{"formula": "GaBa2F7", "sg": "C2/m", "xc": "r²SCAN+rVV10", "conventional cell volume [Å³]": 311.2, "number of formula units Z": 2}
{"formula": "PtNaAs", "sg": "Pnma", "xc": "r2SCAN meta-GGA", "conventional cell volume (12 atoms) [Å³]": 220.1}
{"formula": "Sc2GeTe", "sg": "R-3m", "xc": "r2SCAN meta-GGA", "conventional cell volume (hexagonal axes) [Å³]": 280.8, "number of formula units Z": 3}
{"formula": "AgPN2", "sg": "I-4m2", "xc": "r²SCAN+rVV10", "conventional cell volume [Å³]": 92.72, "number of atoms in the cell": 8, "volume per atom [Å³]": 11.59}
{"formula": "Rb4H2O2BrCl", "sg": "Pm", "xc": "DFT (PBEsol)", "conventional cell volume (Z = 1) [Å³]": 245.8}
{"formula": "Ni4PdPt2", "sg": "R3m", "xc": "EAM (force field)", "conventional cell volume (hexagonal axes, Z = 3) [Å³]": 269.0, "volume per atom [Å³]": 12.81}
{"formula": "GaBeB3O7", "sg": "P21/m", "xc": "HSE06 hybrid DFT", "conventional cell volume (Z = 2) [Å³]": 181.4}
{"formula": "Cu2SiSeS2", "sg": "Imm2", "xc": "r2SCAN meta-GGA", "conventional cell volume [Å³]": 222.4, "number of atoms in the cell": 12}
{"formula": "PbCa2Cl6", "sg": "P-6", "xc": "r²SCAN+rVV10", "conventional cell volume [Å³]": 206.9, "number of formula units Z": 1, "volume per atom [Å³]": 22.99}
{"formula": "alpha-NiS", "xc": "DFT (PBE)", "conventional cell volume (4 atoms) [Å³]": 53.48}
{"formula": "CoNiP2", "sg": "P4/mmm", "xc": "DFT-LDA", "conventional cell volume (4 atoms) [Å³]": 43.31}
{"formula": "Cd4Pd2Gd", "sg": "P42/mnm", "xc": "PBE+U", "conventional cell volume (14 atoms) [Å³]": 304.9}
{"formula": "BaP", "sg": "P-6m2", "xc": "PET-OMat-S (machine-learned potential)", "conventional cell volume (4 atoms) [Å³]": 135.7}
{"formula": "Cd2CaSb2", "sg": "P-3m1", "xc": "DFT (PBEsol)", "conventional cell volume [Å³]": 138.6, "number of atoms in the cell": 5}
{"formula": "Bi2Na2S3Te", "sg": "Cm", "xc": "PET-OMat-S (machine-learned potential)", "conventional cell volume (16 atoms) [Å³]": 428.3}
{"formula": "ordered Sn0.125Ge0.875", "sg": "Amm2", "xc": "r2SCAN meta-GGA", "conventional cell volume (16 atoms) [Å³]": 390.4}
{"formula": "Zn6Cd4SeS3Te6", "sg": "Cm", "xc": "PET-MAD-S 1.6+D3(BJ) (machine-learned potential)", "conventional cell volume [Å³]": 1080, "number of formula units Z": 2}
{"formula": "SnCu3CdMg", "sg": "P63mc", "xc": "r2SCAN meta-GGA", "conventional cell volume (12 atoms) [Å³]": 194.4, "volume per atom [Å³]": 16.20}
{"formula": "cubic perovskite AlLaO3", "xc": "MACE-MPA-0 (machine-learned potential)", "conventional cell volume [Å³]": 55.51, "number of atoms in the cell": 5}
{"formula": "CoHgPd2O4", "sg": "C2/m", "xc": "PET-OMAD-S (machine-learned potential)", "conventional cell volume (16 atoms) [Å³]": 204.1}
{"formula": "AgNbGe2", "sg": "P4/nmm", "xc": "LAK", "conventional cell volume (Z = 2) [Å³]": 141.6}
{"formula": "PdNa2C2", "sg": "P-3m1", "xc": "DFT (PBEsol)", "conventional cell volume [Å³]": 89.66, "number of atoms in the cell": 5}
{"formula": "Ga4Ni8VZr3", "sg": "Pm-3m", "xc": "PET-OMat-S (machine-learned potential)", "conventional cell volume [Å³]": 219.5, "number of atoms in the cell": 16, "volume per atom [Å³]": 13.72}
{"formula": "PbCdSc4", "sg": "P-6m2", "xc": "SevenNet-0 (machine-learned potential)", "conventional cell volume (Z = 1) [Å³]": 141.8, "volume per atom [Å³]": 23.63}
{"formula": "Ga4ZrSc", "sg": "F-43m", "xc": "MACE-MPA-0 (machine-learned potential)", "conventional cell volume (Z = 4) [Å³]": 416.9, "volume per atom [Å³]": 17.37}
{"formula": "Na3SbO", "sg": "P-1", "xc": "r²SCAN+rVV10", "conventional cell volume (Z = 6) [Å³]": 640.5, "volume per atom [Å³]": 21.35}
{"formula": "Ca3Mg3Ag5Au", "sg": "Cm", "xc": "DFT (PBEsol)", "conventional cell volume (24 atoms) [Å³]": 524.5}
{"formula": "PtSrGe3", "sg": "I4mm", "xc": "optB88-vdW", "conventional cell volume [Å³]": 216.6, "number of formula units Z": 2}
{"formula": "B4NPAs2", "sg": "Pmm2", "xc": "PBE+D3(BJ)", "conventional cell volume [Å³]": 118.0, "number of atoms in the cell": 8}